{"compound": "Ga8As7N", "space_group": "F-43m", "system": "Ga 2p core level, reference: gallium, in space group 64", "method": "r²SCAN", "binding energy from the Fermi level [eV]": 1116.77, "binding energy shift [eV]": 0.37, "initial state part of the shift [eV]": -0.24, "screening part of the shift [eV]": 0.62}